{"formula": "OsTi2", "sg": "No. 63", "xc": "PBEsol with the coupling to phonons", "linear specific heat coefficient [mJ/(mol K²)]": 7.94}
{"formula": "Pa3Te", "sg": "No. 221", "xc": "PBEsol with the coupling to phonons", "linear specific heat coefficient [mJ/(mol K²)]": 12.14}
{"formula": "Nb5W", "sg": "P-3m1", "xc": "PBEsol with the coupling to phonons", "linear specific heat coefficient [mJ/(mol K²)]": 30.65}
{"formula": "RhReNb6", "sg": "No. 200", "xc": "PBEsol with the coupling to phonons", "linear specific heat coefficient [mJ/(mol K²)]": 29.67}
{"formula": "ZnHf2H2", "sg": "No. 139", "xc": "PBEsol with the coupling to phonons", "linear specific heat coefficient [mJ/(mol K²)]": 5.99}
{"formula": "ThPtSe", "sg": "No. 129", "xc": "PBEsol with the coupling to phonons", "linear specific heat coefficient [mJ/(mol K²)]": 3.79}
{"formula": "LiPtZnAl", "sg": "F-43m", "xc": "PBEsol with the coupling to phonons", "linear specific heat coefficient [mJ/(mol K²)]": 3.68}
{"formula": "GaPt", "sg": "No. 62", "xc": "PBEsol with the coupling to phonons", "linear specific heat coefficient [mJ/(mol K²)]": 2.19}